Calculated properties

Fe2TiO5 [C2/c]
functional: r2SCAN+U
unit cell volume (32 atoms): 335.7 Å³

monoclinic PbS₂ [P2₁/c, monoclinic]
functional: LDA
unit-cell volume: 1137 Å³
number of atoms in the cell: 48

trigonal NbGeC₂ [P3m1, trigonal]
functional: LDA
cell volume V (Z = 4): 202.9 Å³

tetragonal Na₂MgGeS₄ [I4̄2m, tetragonal]
functional: r2SCAN
cell volume (Z = 2): 330.6 Å³

trigonal AgSbSe₂ [P3m1, trigonal]
functional: PBE
volume of the conventional unit cell: 124.4 Å³
number of formula units Z: 1

tetragonal Ti₂FeRuAl₄ [P4̄m2, tetragonal]
functional: MACE-MPA-0+D3(BJ) (machine-learned potential)
unit cell volume: 110.5 Å³
number of formula units Z: 1

orthorhombic CaLaGa₄ [Imm2, orthorhombic]
functional: r2SCAN
unit cell volume: 265.4 Å³
number of formula units Z: 2
volume per atom: 22.12 Å³

cubic FrCsBaSrF₆ [F4̄3m, cubic]
functional: PBEsol
cell volume (40 atoms): 932.3 Å³

Sc6Cd2N [Fm-3m]
functional: r2SCAN
conventional cell volume (36 atoms): 724.0 Å³

orthorhombic TiMo₃Se₆Te₂ [Imm2, orthorhombic]
functional: r2SCAN+D3(BJ)
unit cell volume (Z = 2): 528.5 Å³

La2Rh3Au [R-3m]
functional: r2SCAN
unit cell volume (hexagonal axes): 349.9 Å³
number of atoms in the cell: 18

rhombohedral In₇As₆Sb [R3m, rhombohedral]
functional: PBEsol
volume of the conventional unit cell (hexagonal axes, 42 atoms): 1222 Å³
volume per atom: 29.09 Å³

tetragonal Zn₄ZrSb₂As₂ [P4/mmm, tetragonal]
functional: PBEsol
unit cell volume (Z = 1): 196.3 Å³

tetragonal HfZrAg₁₀ [I4/mmm, tetragonal]
functional: PBEsol
cell volume: 417.0 Å³
number of formula units Z: 2

monoclinic Sr₂Ag₂Au [C2/m, monoclinic]
functional: r2SCAN
cell volume (20 atoms): 556.0 Å³
volume per atom: 27.80 Å³

hexagonal ScRu₃B₂ [P6/mmm, hexagonal]
functional: r2SCAN
unit cell volume: 75.30 Å³
number of atoms in the cell: 6

hexagonal MgSnSSe [P6̄m2, hexagonal]
functional: rev-vdW-DF2
unit-cell volume: 249.6 Å³
number of formula units Z: 2

monoclinic TaNbAs₂O₁₀ [Pm, monoclinic]
functional: PET-MAD-S 1.6 (machine-learned potential)
cell volume: 173.9 Å³
number of atoms in the cell: 14

monoclinic Pt₅Ga₂ [C2/m, monoclinic]
functional: PBE
unit cell volume (28 atoms): 430.6 Å³

trigonal Zr₂C [P3̄1m, trigonal]
functional: PBEsol
unit cell volume (9 atoms): 148.7 Å³

hexagonal KLiS [P6₃/mmc, hexagonal]
functional: r2SCAN
cell volume (Z = 2): 136.4 Å³

hexagonal Zn₂WMoN₄ [P6̄m2, hexagonal]
functional: r2SCAN
unit cell volume: 78.84 Å³
number of formula units Z: 1

Na5Cr2Nb3O10 [P-6m2]
functional: r2SCAN
conventional cell volume (Z = 1): 212.8 Å³
volume per atom: 10.64 Å³

Y2Mg3Ni2 [Cmmm]
functional: r2SCAN
volume of the conventional unit cell (14 atoms): 301.4 Å³
volume per atom: 21.53 Å³

orthorhombic Tl₂Se₂S [Cmc2₁, orthorhombic]
functional: r2SCAN+rVV10
volume of the conventional unit cell: 565.6 Å³
number of formula units Z: 4

tetragonal SrCuAgTe₂ [I4̄m2, tetragonal]
functional: r2SCAN
unit cell volume: 262.6 Å³
number of atoms in the cell: 10
volume per atom: 26.26 Å³

monoclinic Ni₃Se₄
functional: PBE
volume of the unit cell (14 atoms): 236.0 Å³

hexagonal YMg₂ [P6/mmm, hexagonal]
functional: PET-MAD-S 1.6 (machine-learned potential)
unit cell volume: 79.41 Å³
number of formula units Z: 1
volume per atom: 26.47 Å³

BeSO4 [I-4]
functional: r2SCAN
unit cell volume: 140.3 Å³
number of formula units Z: 2
volume per atom: 11.69 Å³

rhombohedral In₂CO [R3̄m, rhombohedral]
functional: PBEsol
volume of the conventional unit cell (hexagonal axes): 161.2 Å³
number of formula units Z: 3

orthorhombic Ti₃C₂N [Immm, orthorhombic]
functional: r2SCAN
volume of the unit cell: 118.7 Å³
number of atoms in the cell: 12
volume per atom: 9.890 Å³

CaAgIn4 [Cmcm]
functional: r2SCAN
conventional cell volume: 594.5 Å³
number of formula units Z: 4